PBEsol run on AlCdInS4 (I-4) finished: volume of the conventional unit cell = 329.1 Å³, number of formula units Z = 2
PBE run on LiNi (Pm-3m) finished: volume of the conventional unit cell = 22.35 Å³, number of formula units Z = 1
r2SCAN run on AlB2NaO5 (P2_1) finished: volume of the conventional unit cell (18 atoms) = 200.3 Å³, volume per atom = 11.13 Å³
r2SCAN run on BiGaPd5 (P4/mmm) finished: volume of the conventional unit cell (Z = 1) = 117.4 Å³
PBEsol run on Sc3TiPt4 (Im-3m) finished: volume of the conventional unit cell (16 atoms) = 269.0 Å³, volume per atom = 16.81 Å³
AM05 run on Br2Cl4Rb2Ru (I4/mmm) finished: volume of the conventional unit cell = 526.0 Å³, number of formula units Z = 2
r2SCAN run on AlGa2InO6 (Cm) finished: volume of the conventional unit cell (20 atoms) = 221.0 Å³
rev-vdW-DF2 run on GeO (Pnma) finished: volume of the conventional unit cell = 128.9 Å³, number of formula units Z = 4, volume per atom = 16.11 Å³
r2SCAN+rVV10 run on Cl6PdRe (C2/m) finished: volume of the conventional unit cell (16 atoms) = 379.5 Å³, volume per atom = 23.72 Å³
r2SCAN run on TiMnAl2 (P4/mmm) finished: volume of the conventional unit cell (Z = 1) = 59.76 Å³, volume per atom = 14.94 Å³
r2SCAN run on NiPt2Sn6 (P-3m1) finished: volume of the conventional unit cell (9 atoms) = 196.6 Å³
PBE run on NaVMoCl6 (P312) finished: volume of the conventional unit cell = 240.4 Å³, number of atoms in the cell = 9, volume per atom = 26.71 Å³
r2SCAN run on epsilon-zinc hydroxide finished: volume of the conventional unit cell (Z = 4) = 207.8 Å³, volume per atom = 10.39 Å³
r2SCAN run on AlNi2Zn (Fm-3m) finished: volume of the conventional unit cell = 186.4 Å³, number of formula units Z = 4
r2SCAN run on Br2Cd2Cl4KRb (I4/mmm) finished: volume of the conventional unit cell = 596.0 Å³, number of formula units Z = 2, volume per atom = 29.80 Å³
BEEF-vdW run on BiPbPd6 (P4/mmm) finished: volume of the conventional unit cell (Z = 1) = 144.5 Å³, volume per atom = 18.06 Å³
PBEsol run on CoSe2 (C2/m) finished: volume of the conventional unit cell (Z = 6) = 297.2 Å³, volume per atom = 16.51 Å³
PET-OMAD-S (machine-learned potential) run on zircon-type BO4Ta finished: volume of the conventional unit cell (Z = 4) = 212.0 Å³
r2SCAN run on SrRuO4 (P-6) finished: volume of the conventional unit cell (6 atoms) = 99.48 Å³
PBEsol run on Cd4CuGaO6 (P2/m) finished: volume of the conventional unit cell (12 atoms) = 145.2 Å³, volume per atom = 12.10 Å³
r2SCAN run on ordered W0.75Mo0.25Ta2 (Immm) finished: volume of the conventional unit cell = 411.8 Å³, number of atoms in the cell = 24
r2SCAN run on Co2Al2Si (P-4c2) finished: volume of the conventional unit cell (20 atoms) = 247.6 Å³, volume per atom = 12.38 Å³
r2SCAN run on RuSiV (F-43m) finished: volume of the conventional unit cell (12 atoms) = 184.4 Å³
PBEsol run on AuMoNb2 (Fm-3m) finished: volume of the conventional unit cell = 270.6 Å³, number of atoms in the cell = 16
r2SCAN+rVV10 run on InMgPdSb3 (P4/nmm) finished: volume of the conventional unit cell (Z = 2) = 286.3 Å³
LDA run on C4Hf3Zr (Pm-3m) finished: volume of the conventional unit cell = 96.84 Å³, number of formula units Z = 1
PBEsol run on hexagonal dicobalt germanide (P6_3/mmc) finished: volume of the conventional unit cell = 66.55 Å³, number of formula units Z = 2
HSE06 run on Mg2RaS3 (Immm) finished: volume of the conventional unit cell = 285.1 Å³, number of formula units Z = 2
RPBE run on alpha-alane (aluminum hydride) finished: volume of the conventional unit cell (hexagonal axes) = 225.8 Å³, number of atoms in the cell = 24
r2SCAN run on beta-PbO2 (P42/mnm) finished: volume of the conventional unit cell (6 atoms) = 84.62 Å³
PBEsol run on C4Ga3Ta5Ti2 (Pmma) finished: volume of the conventional unit cell = 748.2 Å³, number of formula units Z = 4
r2SCAN run on AlCa2Zn (Amm2) finished: volume of the conventional unit cell (8 atoms) = 213.5 Å³